| crystal | space group | theory | result |
|---|---|---|---|
| cubic SnPbBa$_{2}$O$_{6}$ | Fm$\bar{3}$m, no. 225 | PBE | conventional cell volume (Z = 4) 617.7 Å³ |
| monoclinic AlCu$_{2}$S$_{3}$ | Cc, no. 9 | r2SCAN | conventional cell volume (24 atoms) 434.4 Å³; volume per atom 18.10 Å³ |
| tetragonal Tl$_{2}$AuPd$_{4}$Se$_{2}$ | P4/mmm, no. 123 | r2SCAN+rVV10 | conventional cell volume (Z = 1) 176.7 Å³; volume per atom 19.63 Å³ |
| ScNbO4 | P-4m2 | PBE | conventional cell volume 65.20 Å³; number of formula units Z 1 |